Computed values

Q: What does PBEsol+DMFT give for Ir4Pt6Ni2CuAu3 [P1]?
A: The γ is 49.12 mJ/(mol K²).

Task: estimate the PBEsol+DMFT result for rhombohedral Co5 Ir2 [R-3m] (under biaxial strain of +0.75% in the (0001) plane).
Answer: γ 82.32 mJ/(mol K²)

Q: What does PBEsol+DMFT give for cubic Cr3 Ir1 [Pm-3n]?
A: The γ is 22.228 mJ/(mol K²).

Task: estimate the PBEsol+DMFT result for Nb3Au [Pm-3n] (-3% biaxial strain in the (111) plane).
Answer: γ 14.460 mJ/(mol K²)
In the lab, unstrained Nb3Au (A15, Pm-3n) shows a Sommerfeld coefficient of 22.84 mJ/(mol K²).

Q: What does PBEsol+DMFT give for hexagonal titanium monocarbide (TiC) [P-6m2]?
A: The γ is 0.690 mJ/(mol K²).
Experimentally, TiC (B1 (NaCl type), Fm-3m) has a Sommerfeld coefficient of 0.51 mJ/(mol K²).

Q: What does PBEsol+DMFT give for a (001)-oriented tetragonal Ag5 Pd4 surface [I4/mmm] (6.0 Å thick layer)?
A: The γ is 6.174 mJ/(mol K²).

Task: estimate the PBEsol+DMFT result for a (100)-oriented tetragonal Ge3 La1 Ni1 surface [I4mm] (4.4 Å thick layer).
Answer: γ 5.590 mJ/(mol K²)

Q: What does PBEsol+DMFT give for a (11-20)-oriented trigonal Bi1 Ni1 Te1 surface [P3m1] (4.0 Å thick layer)?
A: The γ is 7.161 mJ/(mol K²).

Task: estimate the PBEsol+DMFT result for a (010)-oriented trigonal C2 Ca2 Ni1 surface [P-3m1] (4.4 Å thick layer).
Answer: γ 8.220 mJ/(mol K²)

Task: estimate the PBEsol+DMFT result for Nb6CN5 [P-6m2].
Answer: γ 8.68 mJ/(mol K²)

Task: estimate the PBEsol+DMFT result for tetragonal Ir2 Mn1 Zn1 [P4/mmm] (remark: not the ground state).
Answer: γ 18.584 mJ/(mol K²)

Task: estimate the PBEsol+DMFT result for orthorhombic Ir2 Mo5 V1 Zr4 [Amm2] ([100], [001] shear strain component = +3.6%).
Answer: γ 26.10 mJ/(mol K²)

Q: What does PBEsol+DMFT give for rhombohedral Cu1 O3 Y1 [R-3c]?
A: The γ is 4.230 mJ/(mol K²).

Q: What does PBEsol+DMFT give for cubic dicobalt germanide (Co2Ge) [Fm-3m]?
A: The γ is 21.816 mJ/(mol K²).

Q: What does PBEsol+DMFT give for Ru7Al [Fm-3m]?
A: The γ is 26.856 mJ/(mol K²).

Task: estimate the PBEsol+DMFT result for a (110)-oriented tetragonal Co2 Ti3 surface [P4/mmm] (4.2 Å thick layer).
Answer: γ 17.870 mJ/(mol K²)

Task: estimate the PBEsol+DMFT result for V5MoSi2 [P-4m2].
Answer: γ 36.408 mJ/(mol K²)

Q: What does PBEsol+DMFT give for VO2 [I4/m]?
A: The γ is 37.74 mJ/(mol K²).

Q: What does PBEsol+DMFT give for Cu3Au-type TiPt3?
A: The γ is 2.992 mJ/(mol K²).

Task: estimate the PBEsol+DMFT result for monoclinic Fe1 Nb1 Ta4 [C2/m].
Answer: γ 13.086 mJ/(mol K²)

Q: What does PBEsol+DMFT give for CaCo2O6 [P-31m] (+1.5% uniaxial strain along [11-20])?
A: The γ is 90.45 mJ/(mol K²).

Q: What does PBEsol+DMFT give for NiIn [P6/mmm] (on the lattice of CuIn)?
A: The γ is 3.114 mJ/(mol K²).

Q: What does PBEsol+DMFT give for rhombohedral Co3 Si2 [R-3m] (in the Co3Ge2 lattice)?
A: The γ is 27.760 mJ/(mol K²).

Task: estimate the PBEsol+DMFT result for tetragonal P1 Ru1 Sr1 [P4/nmm].
Answer: γ 4.308 mJ/(mol K²)

Task: estimate the PBEsol+DMFT result for hexagonal N1 O1 Ti2 [P-62m] ((2+2) SL).
Answer: γ 5.420 mJ/(mol K²)

Q: What does PBEsol+DMFT give for YNiO2 [P4/mmm] (on the lattice of LaNiO2)?
A: The γ is 28.612 mJ/(mol K²).

Q: What does PBEsol+DMFT give for Co4Ni [Immm] (-0.8% biaxial strain in the (100) plane)?
A: The γ is 73.80 mJ/(mol K²).

Q: What does PBEsol+DMFT give for BaPbHfNbO6 [P4/nmm]?
A: The γ is 11.19 mJ/(mol K²).

Q: What does PBEsol+DMFT give for hexagonal Bi1 Se2 Ti1 [P-6m2]?
A: The γ is 11.808 mJ/(mol K²).

Task: estimate the PBEsol+DMFT result for SrPdAs [I41md].
Answer: γ 2.718 mJ/(mol K²)

Task: estimate the PBEsol+DMFT result for a (110)-oriented orthorhombic Mo1 Pt3 surface [Pmmm] (4.5 Å thick layer).
Answer: γ 8.656 mJ/(mol K²)

Task: estimate the PBEsol+DMFT result for LuFeGa5 [P4/mmm].
Answer: γ 8.673 mJ/(mol K²)